- Pt3Cd (space group Pm-3m): r2SCAN volume of the conventional unit cell 64.59 Å³, number of atoms in the cell 4
- TeAsBr (space group P3m1): rVV10 volume of the conventional unit cell 89.36 Å³, number of atoms in the cell 3
- BaZnS2 (space group Pnma): r2SCAN volume of the conventional unit cell 397.8 Å³, number of atoms in the cell 16
- Mg6Pt5Ga (space group Immm): r2SCAN volume of the conventional unit cell (24 atoms) 379.9 Å³
- Mg2GeSiO6 (space group Cc): SevenNet-0 (machine-learned potential) volume of the conventional unit cell 437.7 Å³, number of formula units Z 4, volume per atom 10.94 Å³
- Cu8Co (space group I4/mmm): GAM volume of the conventional unit cell (Z = 2) 225.0 Å³, volume per atom 12.50 Å³
- BaSrF2 (space group R-3m): BLYP volume of the conventional unit cell (hexagonal axes) 354.0 Å³, number of formula units Z 3
- Cs2WBr4Cl2 (space group C2/m): r2SCAN+U+rVV10 volume of the conventional unit cell 581.0 Å³, number of atoms in the cell 18
- CsKCoH3 (space group P-1): r2SCAN volume of the conventional unit cell (36 atoms) 824.0 Å³
- V5Nb3 (space group P4/mmm): PET-OMAD-S (machine-learned potential) volume of the conventional unit cell 117.5 Å³, number of formula units Z 1
- Ruddlesden-Popper Sr3Fe2O6 (space group I4/mmm): PBEsol (remark: not the ground state) volume of the conventional unit cell (Z = 2) 290.4 Å³
- WNi2Pd2 (space group Cm): HSE06 volume of the conventional unit cell 131.1 Å³, number of formula units Z 2